DFT results

DFT (r2SCAN) predicts that SrSc2TiS6 [No. 63] has a total magnetic moment per formula unit of 0.00 μB.
DFT (r2SCAN) gives La3CuAl2O9 [No. 165] a magnetic moment of 0.00 μB per formula unit.
DFT (r2SCAN) gives FeV2N3 [No. 187] a total magnetization of 0.00 μB per formula unit.
DFT (r2SCAN) predicts that Mn3Si2 [No. 139] has a net magnetic moment of 8.58 μB per formula unit.
hybrid DFT (HSE06) gives RbCO2N4 [No. 15] a total magnetic moment of 0.00 μB/formula unit.
DFT (r2SCAN) predicts that CoAlNO [No. 26] (remark: not the ground state) has a total spin moment of 3.0 μB per formula unit.
hybrid DFT (HSE06) predicts that CrAg3Te4 [No. 215] (remark: another spin order may be lower) has a total magnetization of 1.45 μB per formula unit.
DFT (r2SCAN) gives NbV2Mn6 [No. 69] a net moment per formula unit of 0.00 μB.
r2SCAN+rVV10 predicts that Na2PbBi [No. 225] has a total spin moment per formula unit of 0.00 μB.
DFT (PBEsol) gives CsY4Ge5 [No. 63] a magnetic moment per formula unit of 0.00 μB.
DFT (r2SCAN) gives Al2S3 (aluminium sulphide) [No. 9] a magnetic moment per formula unit of 0.00 μB.
r2SCAN+rVV10 predicts that Hg4BClF3 [No. 6] has a magnetic moment of 0.00 μB/formula unit.
r2SCAN+rVV10 gives Zr2Te5 [No. 194] a total magnetic moment of 0.00 μB/formula unit.
DFT (r2SCAN) gives Tl2Ba21F48 [No. 71] a magnetic moment of 0.00 μB per formula unit.
r2SCAN+rVV10 predicts that Ba2InZrS5 [No. 36] has a total magnetic moment of 0.00 μB/formula unit.
DFT (r2SCAN) predicts that Yb2CrH6 [Fm-3m] has a net moment of 2.00 μB/formula unit.
DFT (r2SCAN) predicts that SrCu2(BO3)2 (SCBO) [No. 121] has a total magnetization of 0.00 μB per formula unit.
r2SCAN+rVV10 predicts that B1 cadmium(II) sulfide has a magnetic moment per formula unit of 0.00 μB.
DFT (r2SCAN) predicts that ThZr5C4N2 [No. 11] has a magnetic moment of 0.00 μB/formula unit.
DFT (r2SCAN) predicts that Ca2InTaO6 [No. 146] has a net magnetic moment of 0.00 μB/formula unit.
DFT (r2SCAN) predicts that AlGe8 [R-3m] has a net moment of 0.00 μB/formula unit.
HSE06+D3 predicts that SiAsH [Pnma] has a total magnetization of 0.00 μB per formula unit.
DFT (PBE) gives Mn2P2As3Br2Cl [No. 8] (remark: another spin order may be lower) a net moment per formula unit of 8.62 μB.
DFT (PBEsol) predicts that Sc4HfZr3Ir4Co4 [P-43m] (remark: another spin order may be lower) has a magnetic moment of 3.45 μB/formula unit.